First-principles data

LaRe4Al8 in I4/mmm by DFT (r2SCAN) -> net magnetic moment 0.00 μB per formula unit
La$_{3}$ScIn$_{4}$ in P4/mmm by DFT (r2SCAN) -> net magnetic moment 0.00 μB per formula unit
La$_{3}$BiO$_{3}$ in P4$_{2}$/mnm by r2SCAN+rVV10 -> net magnetic moment 0.00 μB per formula unit
BaMn$_{2}$SiP in I4mm by DFT (r2SCAN) -> net magnetic moment 0.00 μB per formula unit
1T-tantalum disulfide in P-3m1 by optB86b-vdW -> net magnetic moment 0.00 μB per formula unit
Zn$_{18}$TaW$_{17}$N$_{36}$ in P-6m2 by DFT (r2SCAN) -> net magnetic moment 0.00 μB per formula unit
ScGaSb$_{2}$ in Pmm2 by r2SCAN+rVV10 -> net magnetic moment 0.00 μB per formula unit
K$_{2}$UTeO$_{7}$ in P2$_{1}$/c by r2SCAN+rVV10 -> net magnetic moment 0.00 μB per formula unit
LaEr2Ga in P4/mmm by DFT (r2SCAN) (remark: another spin order may be lower) -> net magnetic moment 5.59 μB per formula unit
HfMoI$_{2}$Br$_{5}$ in P2/c by r2SCAN+U+rVV10 -> net magnetic moment 0.00 μB per formula unit
Sc2SnO5 in P21/c by DFT (r2SCAN) -> net magnetic moment 0.00 μB per formula unit
ζ-Cu$_{10}$Sn$_{3}$ in P6$_{3}$/m by DFT (PBEsol) -> net magnetic moment 0.00 μB per formula unit